{"formula": "alpha-quartz silicon dioxide (SiO2)", "sg": "P3₂21, no. 154", "xc": "PBEsol", "linear thermal expansivity normal to the c-axis at 300 K [10⁻⁶/K]": 15.38, "Gruneisen gamma at 300 K": 0.663, "Cp(300 K) [J/(mol K)]": 45.60, "standard entropy at 298.15 K [J/(mol K)]": 44.10, "observed": "linear thermal expansion coefficient 14.4 10⁻⁶/K (quartz, single crystal, in the basal plane, 273 to 373 K), Grüneisen parameter 0.667 (α-quartz, 293 K, from measured expansion, bulk modulus and heat capacity), heat capacity 44.43 J/(mol K) (alpha, 298 K), standard entropy 41.5 J/(mol K) (α-quartz, 298.15 K)"}
{"formula": "SrAuZn₂Si", "sg": "I4mm, no. 107", "xc": "r2SCAN", "E above hull [meV atom⁻¹]": 2, "cohesive energy per atom [eV atom⁻¹]": 3.06, "DOS at EF [per eV per atom]": 0.29, "bare Sommerfeld coefficient [mJ/(mol K²)]": 3.40, "density ρ [g cm⁻³]": 7.41, "SOC-corrected formation energy [eV atom⁻¹]": -0.506}